compound & space group & functional & remark & total spin moment [μB/formula unit] \\
\hline
GaF$_3$ & R$\bar{3}$c, No. 167 & r2SCAN & - & 0.00 \\
CoNi$_2$Ag$_3$Al$_6$ & Pm, No. 6 & HSE06 & another spin order may be lower & 1.19 \\
K2CoV2O7 & P-421m & r2SCAN+U & - & 3.0 \\
MgAlO(PO$_4$) & P2$_1$/c, No. 14 & r2SCAN & - & 0.00 \\